Calculated properties

- F6Li2Mn (No. 146): r2SCAN+U unit-cell volume (hexagonal axes) 286.2 Å³, number of formula units Z 3
- NiP3Si2 (No. 8): r²SCAN conventional cell volume 411.6 Å³, number of formula units Z 4, volume per atom 17.15 Å³
- PtSSe (P-3m1): LDA (remark: doubtful: it relaxed to a cell whose proportions differ from the given one's by over 8%) cell volume V (Z = 2) 107.3 Å³, volume per atom 17.88 Å³
- Cu2Se2SnTe (No. 36): r2SCAN+rVV10 volume of the conventional unit cell 589.7 Å³, number of formula units Z 4
- orthorhombic antiperovskite OSiSr3: r2SCAN+rVV10 conventional cell volume 506.4 Å³, number of formula units Z 4, volume per atom 25.32 Å³
- AuNb2 (No. 129): LDA unit cell volume (6 atoms) 102.3 Å³, volume per atom 17.04 Å³
- O3ScY (No. 62): r2SCAN+D3(BJ) conventional cell volume 242.7 Å³, number of formula units Z 4
- Cl6Cs2InK (No. 12): r²SCAN unit cell volume 660.8 Å³, number of formula units Z 2
- SiSn (No. 216): GFN1-xTB (tight binding) unit cell volume 219.7 Å³, number of formula units Z 4
- Ag5In (No. 189): r²SCAN volume of the conventional unit cell 107.7 Å³, number of atoms in the cell 6
- TaNb3S8 (C2/m): GFN1-xTB (tight binding) cell volume V (24 atoms) 369.4 Å³, volume per atom 15.39 Å³
- Al2GaInN4 (No. 160): PET-MAD-S 1.6 (machine-learned potential) unit cell volume (hexagonal axes, 24 atoms) 285.7 Å³, volume per atom 11.90 Å³